* (0001)-oriented La2Pt3Ge surface [#166]: r²SCAN surface energy σ 0.99 J/m^2
* CsNaSi2O5 [#33]: r²SCAN electron DOS effective mass 0.46 m_0, N_c at 300 K 7.7e+18 cm⁻³, spacing of the two lowest CBs 0.47 eV, hole effective mass m_h* 48 m_0, m_h* (DOS) 23 m_0, 300 K effective density of valence-band states N_V 2.9e+21 cm⁻³
* MgMn2(PO4)2 [#2], temp. 300 K: r2SCAN+U 50% thermal conductivity accumulation frequency at 100 nm grain size 81 1/cm, 90% thermal conductivity accumulation frequency at 100 nm grain size 221 1/cm
* Sc3RuAg2 [P4/mmm]: r²SCAN N(E) within ~0.2 eV of E_F 0.641 states/eV per atom
* CuFeAsO6 [#15]: r2SCAN+U minimum Fe–O interatomic distance 1.81 Å, minimum As–O interatomic distance 1.82 Å, minimum Cu–O interatomic distance 2.00 Å
* Ca2BeSi2O7 [#113]: r²SCAN α_e 2.41, E_b (electron polaron) 174 meV, e⁻ polaron eff. mass 0.84 m_0, average LO phonon energy 70 meV
* Ag2CdO4 [#88], H in an interstitial position, host decomposition products as atomic reservoirs: r2SCAN with HSE06 band edges (remark: further charges may be stable) formation energy at the VBM for charge state +1 -0.79 eV
* ZrAuZn11 [C2/m]: r²SCAN cell volume per atom 15.0 Å^3/atom